Simulation summary

Ti2CuB2 in P-6m2 by a learned potential, which relaxed it where DFT didn't -> equilibrium volume predicted by a machine-learned interatomic potential 11.37 Å³/atom, ML-potential formation energy at its own relaxed geometry -0.508 eV atom⁻¹, energy above the convex hull after relaxation with a machine-learned potential alone 167 meV/atom